| Compound | Space group | Theory | Result |
|---|---|---|---|
| WSe2 | P-6m2 | r²SCAN+rVV10 | cell volume V 191.6 Å³; number of formula units Z 3 |
| Lu(SH)S | Cmc21 | vdW-DF3-opt2 | cell volume V 341.6 Å³; number of formula units Z 4; volume per atom 21.35 Å³ |
| Na2S | Fm-3m | PBEsol+D3(BJ) | cell volume V 263.5 Å³; number of atoms in the cell 12 |
| rhombohedral GeSi₄C₅ | R3m | LDA | cell volume V (hexagonal axes) 315.1 Å³; number of atoms in the cell 30 |